With PBEsol with the coupling to phonons, we obtain for Hf4GaSi [P4/mcc] an electronic heat capacity coefficient γ<sub>el</sub> of 13.50 mJ/(mol K²).